Simulation summary

a-As26Te50Se24 was studied in r2SCAN+rVV10 (remark: a learned potential made the glass), where its S_vib at T = 300 K equals 5.65 k_B per atom and its energy of zero-point motion equals 20.9 meV per atom.

Within r2SCAN+rVV10, amorphous 60ZrO2-34.7HfO2-5.3Nb2O5 (mol%) (remark: a learned potential made the glass) is found to have a S_vib at T = 300 K of 2.32 k_B per atom and an energy of zero-point motion of 68.5 meV per atom.

a-Sb29Ge20Si20Te31 was studied in r2SCAN+rVV10 (remark: a learned potential made the glass), where its S_vib at T = 300 K equals 4.92 k_B per atom and its energy of zero-point motion equals 28.2 meV per atom.

amorphous Co55B19P18Zr8 alloy was studied in r²SCAN (remark: a learned potential made the glass), where its S_vib at T = 300 K equals 2.84 k_B per atom and its energy of zero-point motion equals 52.9 meV per atom.

Within r2SCAN+rVV10, amorphous 81La2O3-19Al2O3 (mol%) (remark: a learned potential made the glass) is found to have a S_vib at T = 300 K of 2.97 k_B per atom and an energy of zero-point motion of 55.4 meV per atom.

amorphous Al66La34 oxide was studied in r2SCAN+rVV10 (remark: a learned potential made the glass), where its S_vib at T = 300 K equals 2.15 k_B per atom and its energy of zero-point motion equals 77.0 meV per atom.

Within r2SCAN+rVV10, amorphous 57.1SiO2-26.4La2O3-16.4Al2O3 (mol%) (remark: a learned potential made the glass) is found to have a S_vib at T = 300 K of 2.18 k_B per atom and an energy of zero-point motion of 82.8 meV per atom.

amorphous Si34Ge8Se58 was studied in r2SCAN+rVV10 (remark: a learned potential made the glass), where its S_vib at T = 300 K equals 4.10 k_B per atom and its energy of zero-point motion equals 39.3 meV per atom.

Within r²SCAN, amorphous Fe66Co22B12 (remark: a learned potential made the glass; some cells are partly ordered) is found to have a S_vib at T = 300 K of 3.20 k_B per atom and an energy of zero-point motion of 44.0 meV per atom.

amorphous 97.4SiO2-2.6P2O5 (mol%) was studied in r2SCAN+rVV10 (remark: a learned potential made the glass), where its S_vib at T = 300 K equals 1.68 k_B per atom and its energy of zero-point motion equals 105 meV per atom.

a-Sb38S24Te24Se14 was studied in r2SCAN+rVV10 (remark: a learned potential made the glass), where its S_vib at T = 300 K equals 5.30 k_B per atom and its energy of zero-point motion equals 23.6 meV per atom.

Within r2SCAN+rVV10, amorphous C58H28Si14 at 1.901 g/cm³ (remark: a learned potential made the glass) is found to have a S_vib at T = 300 K of 0.925 k_B per atom and an energy of zero-point motion of 182 meV per atom.

a-Ge36As18Te46 was studied in r2SCAN+rVV10 (remark: a learned potential made the glass), where its S_vib at T = 300 K equals 5.29 k_B per atom and its energy of zero-point motion equals 22.8 meV per atom.

Within r2SCAN+rVV10, amorphous Hf60Y40 oxide (remark: a learned potential made the glass) is found to have a S_vib at T = 300 K of 2.54 k_B per atom and an energy of zero-point motion of 64.0 meV per atom.

Within r²SCAN, amorphous Fe56Co19B15W10 (remark: a learned potential made the glass) is found to have a S_vib at T = 300 K of 3.22 k_B per atom and an energy of zero-point motion of 45.4 meV per atom.

Within r2SCAN+rVV10, a-C62B38 (3.042 g/cm3) (remark: a learned potential made the glass; the glass is under strong stress) is found to have a S_vib at T = 300 K of 0.600 k_B per atom and an energy of zero-point motion of 152 meV per atom.

amorphous Ta64Y31Ti5 oxide was studied in r2SCAN+rVV10 (remark: a learned potential made the glass), where its S_vib at T = 300 K equals 2.48 k_B per atom and its energy of zero-point motion equals 69.3 meV per atom.

Within r²SCAN, amorphous Co86Zr8B6 alloy (remark: a learned potential made the glass) is found to have a S_vib at T = 300 K of 3.52 k_B per atom and an energy of zero-point motion of 38.8 meV per atom.

Within r²SCAN, amorphous Cu69Hf31 alloy (remark: a learned potential made the glass) is found to have a S_vib at T = 300 K of 4.51 k_B per atom and an energy of zero-point motion of 27.0 meV per atom.

Within r2SCAN+rVV10, a-Ge16Sb13Se71 (remark: a learned potential made the glass) is found to have a S_vib at T = 300 K of 5.09 k_B per atom and an energy of zero-point motion of 25.9 meV per atom.

amorphous 71SnO2-29MgO (mol%) was studied in r2SCAN+rVV10 (remark: a learned potential made the glass), where its S_vib at T = 300 K equals 2.26 k_B per atom and its energy of zero-point motion equals 69.5 meV per atom.

Within r2SCAN+rVV10, a-Hf0.38Zr0.29La0.21Mg0.12O0.888N0.592 (remark: a learned potential made the glass) is found to have a S_vib at T = 300 K of 2.55 k_B per atom and an energy of zero-point motion of 64.2 meV per atom.

amorphous 70SnO2-16SiO2-14ZnO (mol%) was studied in r2SCAN+rVV10 (remark: a learned potential made the glass), where its S_vib at T = 300 K equals 2.30 k_B per atom and its energy of zero-point motion equals 73.7 meV per atom.

a-Si59N36C5 (2.618 g/cm3) was studied in r2SCAN+rVV10 (remark: a learned potential made the glass), where its S_vib at T = 300 K equals 1.60 k_B per atom and its energy of zero-point motion equals 91.5 meV per atom.